| crystal | space group | method | remark | net magnetisation per formula unit [Bohr magnetons] |
|---|---|---|---|---|
| Cs2NaInSb2 | Ibam | r2SCAN+rVV10 | - | 0.00 |
| In2Se3 | Cc | r²SCAN | - | 0.00 |
| Ni2In-type Rb2S | - | r2SCAN+rVV10 | - | 0.00 |
| BaRh2SnGe | P4/nmm | r²SCAN | - | 0.00 |
| MgZnSnO4 | P4122 | r²SCAN | - | 0.00 |
| Mo3N5 | Cmcm | r2SCAN+rVV10 | - | 0.00 |
| Li2Mg2In3P5 | I-4m2 | r2SCAN+rVV10 | - | 0.00 |
| MnSiO3 | P21/c | PBE0 | in its own antiferromagnetic order | 0.00 |
| LiMg2In2 | I4/mmm | r²SCAN | - | 0.00 |
| Ag3SbSe4 | Pmn21 | HSE | - | 0.00 |
| BaTiO3 | P-1 | HSE | - | 0.00 |
| Cr2Ti3Sb(PO4)6 | P1 | r2SCAN+U | - | 7.00 |
| NaLi2Np3S6 | C2/m | r²SCAN | - | 12.0 |
| Sb8S3 | R-3m | r2SCAN+rVV10 | - | 0.00 |
| FePt5 | Cmmm | GGA-PBEsol | - | 4.50 |
| Na2Bi2Sc3F17 | P-1 | r2SCAN+rVV10 | - | 0.00 |
| LaCuGa | P63/mmc | r²SCAN | - | 0.62 |
| Ti5Se4 | I4/m | r²SCAN | the magnetic order is undecided | 0.00 |
| FePdPt2 | P4/mmm | HSE | other calculations of this phase find no net moment | 5.08 |
| CsK2Mg3F9 | Cmcm | r2SCAN+rVV10 | - | 0.00 |
| ScNiSi | Imm2 | r²SCAN | - | 0.00 |
| Ga2TiO5 | Pnma | r²SCAN | - | 0.00 |
| L10 CoPt | P4/mmm | GGA-PBEsol | - | 2.2 |
| TaNbMo2Co8 | P3m1 | RPBE | doubtful; another spin order may be lower | 2.93 |